First-principles data

Formula & Symmetry & System & Functional & Result \\
\hline
Mg2ZrZn9 & R-3m & - & r²SCAN & ρλ figure of merit along the worst transport axis 28.0 ×10⁻¹⁶ Ω m² \\
SnSc$_3$B & Pm$\bar{3}$m & compare: elements & GGA-PBEsol & PBEsol band gap 0.00 eV \\
C$_{12}$H$_{12}$CoN$_{10}$O$_2$S$_2$ & P2$_1$/c & - & r²SCAN+rVV10 & E above hull 240 meV per atom; cohesion energy 4.85 eV atom⁻¹; ρ$_{calc}$ 1.77 g/cm³ \\
Pt$_3$Pd & I4/mmm & - & r²SCAN & principal EFG component V$_{zz}$ at the Pd site 0.49 ×10²¹ V/m²; asymmetry parameter of the electric field gradient at Pd 0.00; unsigned quadrupole coupling constant (QCC) of Pd 7.90 MHz; highest NQR transition frequency for Pd 2.37 MHz \\